Formula & Symmetry & Theory & Result \\
\hline
hexagonal ScNiMg & P$\bar{6}$2m & r²SCAN+rVV10 & cell volume V 156.2 Å³; number of atoms in the cell 9; volume per atom 17.36 Å³ \\
Nb3Co2Al3 & P-62m & optB88-vdW & cell volume V 123.2 Å³; number of formula units Z 1 \\
monoclinic ordered GaSb$_{0.75}$As$_{0.25}$ & Cm & HSE06 & cell volume V 438.2 Å³; number of atoms in the cell 16; volume per atom 27.39 Å³ \\
cubic ordered MgHf$_{0.75}$Zr$_{0.25}$RhGa & P$\bar{4}$3m & r²SCAN & cell volume V 267.6 Å³; number of atoms in the cell 16 \\
PtRh & R-3m & r²SCAN & cell volume V (hexagonal axes, 6 atoms) 87.08 Å³ \\
rhombohedral Hg$_{3}$Mg$_{4}$Se$_{7}$ & R3 & HSE06 & cell volume V (hexagonal axes) 1160 Å³; number of atoms in the cell 42 \\
monoclinic LaY$_{5}$Sb$_{6}$ & C2/m & r²SCAN & cell volume V (24 atoms) 740.4 Å³ \\
hexagonal Re$_{2}$GaC & P6$_{3}$/mmc & PBEsol & cell volume V 98.37 Å³; number of atoms in the cell 8 \\